At the r²SCAN+rVV10 level, trigonal CSe2 (P-3m1) shows a density of states N(E) averaged over approximately E_F ± 0.2 eV of 0.569 states/eV per atom, a Fermi velocity averaged over the Fermi surface of 6.227 10⁵ m/s and a total energy with respect to the Pbcn structure of 756.0 meV per atom.